DFT results

r²SCAN gives HfSeI [P42/mmc] a cell volume V of 334.4 Å³ and a number of formula units Z of 4. optB88-vdW predicts that Al₂PtIr [Fm3̄m, cubic] has a cell volume V of 231.6 Å³, a number of formula units Z of 4 and a volume per atom of 14.48 Å³. PET-OMAD-S (machine-learned potential) gives Sn₆Ge₂TeSe₇ [I4/mmm, tetragonal] a cell volume V of 822.5 Å³ and a number of formula units Z of 2. GGA-PBEsol predicts that BeRu [Pm3̄m, cubic] has a cell volume V of 21.00 Å³ and a number of atoms in the cell of 2. r²SCAN+rVV10 gives K2NaUSe4 [P2/m] a cell volume V of 231.7 Å³, a number of formula units Z of 1 and a volume per atom of 28.96 Å³. LDA predicts that Pt₂AgNi [P4/mmm, tetragonal] has a cell volume V (4 atoms) of 55.80 Å³. r²SCAN gives ZrF₄ (zirconium tetrafluoride) [P2₁/c, monoclinic] a cell volume V (20 atoms) of 240.2 Å³. SevenNet-0 (machine-learned potential) predicts that Ca₃GeO [Imma, orthorhombic] has a cell volume V of 427.6 Å³ and a number of formula units Z of 4. HSE predicts that NaLiB₂F₈ [R32, rhombohedral] has a cell volume V (hexagonal axes) of 410.8 Å³ and a number of formula units Z of 3. HSE predicts that In₅NP₂As₂ [R3m, rhombohedral] has a cell volume V (hexagonal axes, Z = 3) of 737.9 Å³ and a volume per atom of 24.60 Å³. HSE03 predicts that SrMgAg2Zn2 [P-3m1] has a cell volume V (Z = 1) of 135.2 Å³. LDA predicts that Hg₃ZnTe₄ [P4̄3m, cubic] has a cell volume V of 257.5 Å³ and a number of formula units Z of 1.